First-principles data

With r2SCAN meta-GGA, we obtain for KH2Te (Cmcm) a formation energy per atom of -0.43 eV atom⁻¹.

With DFT (PBEsol), we obtain for CsDyS2 (P6_3/mmc) a total magnetic moment per atom of 1.25 μB/atom.

With r2SCAN meta-GGA, we obtain for ScTaFe4 (F-43m) a N(EF) including spin-orbit coupling of 0.60 per eV per atom and a cohesive energy with SOC of 5.12 eV atom⁻¹.

With WC, we obtain for InMnGe (P4/nmm) a computed bandgap energy of 0.00 eV.

With DFT (PBEsol), we obtain for Zn2Cd3SSe4 (Imm2) (+1.5% biaxial strain in the (001) plane, other dimensions held) a computed bandgap energy of 0.72 eV.

Calculations on a ScAl3N4(010) [Cm] [wurtzite (11-20)]/Ta2O5(100) [C2/c] heterostructure with r2SCAN+rVV10 with HSE06 band edges yield a VBO (film relative to the substrate) of 0.65 eV and a CBO (film relative to the substrate) of 1.00 eV.

Calculations on CrAsTe (Pca21) with r2SCAN meta-GGA yield a mean vibrational wavenumber of the Cr sublattice of 213 cm-1, a mean vibrational wavenumber of the As sublattice of 164 cm-1 and a mean vibrational wavenumber of the Te sublattice of 126 cm-1.

Calculations on Sr2Rh5Ga4 (Fmmm) with r2SCAN meta-GGA yield a bulk modulus of 105 GPa.

Calculations on Pd5AgBi2 (I4/mmm) with r2SCAN meta-GGA yield an electric field gradient Vzz at Ag of 3.90 ×10²¹ V/m², a quadrupole asymmetry parameter for silver of 0.00, an electric field gradient Vzz at Bi of -6.64 ×10²¹ V/m², a quadrupole asymmetry parameter for bismuth of 0.00, a Bi quadrupolar coupling magnitude of 67.8 MHz and a highest-frequency Bi NQR line of 11.3 MHz.

With mBEEF, we obtain for CdHgS2 (R3m) ((10-10)-plane biaxial strain: +0.75%) a computed bandgap energy of 0.62 eV.

With r2SCAN+rVV10, we obtain for Sc5SbTe4 (I4/m) a wavelength at the reflectance minimum of 720 nm and a R_min at the reflectivity dip of 21 %.

Calculations on Am2O2(SO4) (C2/c) with r2SCAN meta-GGA yield a mean Bader atomic volume of americium of 17.6 Å^3, a mean Bader atomic volume of sulfur of 3.3 Å^3 and a mean Bader atomic volume of oxygen of 12.9 Å^3.